Cu4FeS5 (I-4) was studied in GGA-PBE, where its volume of the conventional unit cell (Z = 2) equals 353.4 Å³.
Within MACE-MPA-0 (machine-learned potential), Au8 Hf1 (I4/mmm) is found to have a conventional cell volume of 328.6 Å³ and a number of atoms in the cell of 18.
Br1 Cs2 F2 I3 (I4mm) was studied in r²SCAN, where its volume of the conventional unit cell (Z = 2) equals 607.6 Å³.
Within PET-OMat-S (machine-learned potential), beta-PtI2 (P21/c) is found to have a unit cell volume (Z = 4) of 476.0 Å³.
Within GGA-PBE, Mn2 Pd1 Sb4 Sr2 (P4mm) is found to have a conventional cell volume of 232.7 Å³ and a number of atoms in the cell of 9.
Within GGA-PBEsol, Bi1 O6 Sc2 Ti1 (R3) is found to have a unit cell volume (hexagonal axes, Z = 3) of 369.1 Å³ and a volume per atom of 12.30 Å³.
Mn5GeB2 (I4/mcm) was studied in r²SCAN, where its volume of the conventional unit cell (32 atoms) equals 343.0 Å³ and its volume per atom equals 10.72 Å³.
As4 I1 Na1 O6 (P6/mmm) was studied in optB86b-vdW, where its unit cell volume (12 atoms) equals 216.5 Å³.
Within r²SCAN+rVV10, Au1 Po1 Tl1 (Pmma) is found to have a cell volume (6 atoms) of 185.6 Å³.
Within r²SCAN+rVV10, Cs1 F2 O5 Ta1 W1 (P1) is found to have a volume of the unit cell (Z = 3) of 471.0 Å³ and a volume per atom of 15.70 Å³.
Within rVV10, ferroelectric tin hypothiodiphosphate is found to have a unit cell volume of 472.8 Å³ and a number of atoms in the cell of 20.
Within r²SCAN, InAl4As3Sb2 (Imm2) is found to have a unit cell volume of 530.1 Å³ and a number of formula units Z of 2.
Y2GeP (C2/m) was studied in HSE, where its conventional cell volume equals 391.5 Å³, its number of formula units Z equals 4 and its volume per atom equals 24.47 Å³.
Within r²SCAN, Li3 Pt2 Sc3 Sn3 (Imm2) is found to have a cell volume V of 397.3 Å³, a number of formula units Z of 2 and a volume per atom of 18.06 Å³.
Ba1 Bi2 Cu2 La1 (P-3m1) was studied in GGA-PBEsol, where its cell volume V equals 164.3 Å³ and its number of atoms in the cell equals 6.
Within GGA-PBE, GaAl2Sb3 (P3m1) is found to have a unit cell volume (Z = 1) of 180.1 Å³ and a volume per atom of 30.02 Å³.